Computed values

DFT-r2SCAN run on Ta₂FeNiSn₂ (space group I4̄2d, no. 122), 57Fe nuclear gamma resonance (NGR) spectrum finished: isomer shift (IS) at the Fe site relative to α-Fe = -0.15 mm/s, Fe quadrupole splitting = 0.13 mm/s, zz component of the Fe electric-field-gradient tensor in its principal axis system = 0.79 ×10²¹ V/m², asymmetry parameter η of the Fe EFG tensor = 0.00